Computed values

| Crystal | Space group | Theory | Result |
|---|---|---|---|
| YNbS₄ | P2/c, No. 13 | HSE06 | cell volume V 259.5 Å³; number of atoms in the cell 12; volume per atom 21.62 Å³ |
| platinum monoxide | P4₂/m, No. 84 | PBEsol | conventional cell volume (16 atoms) 189.7 Å³ |
| cubic titanium trialuminide | - | PET-OMat-S (machine-learned potential) | cell volume V 63.00 Å³; number of formula units Z 1; volume per atom 15.75 Å³ |
| TaRuAgO₆ | P312, No. 149 | PBEsol | unit cell volume 107.7 Å³; number of atoms in the cell 9 |